Simulation summary

| crystal | symmetry | case | theory | remark | net magnetization [μB per atom] |
|---|---|---|---|---|---|
| scandium tungstate | #60 | - | DFT-HSE06 | - | 0.0 |
| Sr8Sn2Ge | #12 | - | DFT-r2SCAN | - | 0.3 |
| Sr6Ca2CoFe7O24 | #35 | - | r2SCAN+U | - | 0.8 |
| Fe5Ga | Cmmm | -1.6% biaxial strain in the (001) plane | DFT-r2SCAN | - | 2.2 |
| FeRu2Ir | #62 | - | DFT-r2SCAN | - | 0.0 |
| rock-salt uranium antimonide | - | (001) face, film thickness 12.2 Å | TM | - | 1.3 |
| Tl2CeU2S6 | C2/m | - | r2SCAN+rVV10 | - | 0.5 |
| Gd6Y6Mg3Al10Si6O48 | #148 | - | DFT-r2SCAN | the magnetic order is undecided | 0.0 |
| Cd2NiO3 | P-3m1 | spins tetrahedral | DFT-PBEsol | - | 0.0 |
| Mn2Pt9As | P4/mmm | - | DFT-r2SCAN | - | 0.8 |
| Ba4Sn3MoO12 | I4/mmm | - | r2SCAN+U | - | 0.0 |
| UCuAsN | #129 | - | DFT-r2SCAN | - | 0.3 |
| lacunar spinel GaNb4S8 | - | - | DFT-PBEsol | - | 0.0 |
| Ba2Sn3O8 | C2/m | - | r2SCANh | - | 0.0 |
| Ta8Ru | #148 | - | r2SCAN+rVV10 | - | 0.0 |
| VFeSb | #194 | [1-100] axis strained by +3%, remaining dimensions unchanged | optB86b-vdW | doubtful | 0.2 |
| KHCO2 | Cmcm | - | DFT-r2SCAN | - | 0.0 |
| NaGaCr2O4 | R3m | - | r2SCAN+U | the magnetic order is undecided | 0.0 |
| uranium trisilicide | #221 | - | revPBE | - | 0.0 |
| Hf19Os25Ga11 | #42 | - | DFT-r2SCAN | - | 0.0 |
| NiHf4S8 | #12 | - | DFT-r2SCAN | - | 0.0 |
| KHgCdF6 | #149 | - | DFT-r2SCAN | - | 0.1 |
| Zr5Ge2As2 | #64 | - | DFT-PBEsol | - | 0.0 |
| Gd2O2(CO3) | Ama2 | - | DFT-r2SCAN | - | 0.0 |
| TiNb5Mn9Sn5 | I-4 | - | DFT-r2SCAN | - | 1.3 |
| Gd4O4(BO3)Cl | #14 | - | DFT-r2SCAN | - | 0.0 |
| ordered Zr1.5Ti0.5Zn | #65 | - | DFT-r2SCAN | - | 0.0 |
| Y3O4 | #15 | - | DFT-r2SCAN | - | 0.0 |
| Sc2IrZn | #225 | - | DFT-PBEsol | - | 0.0 |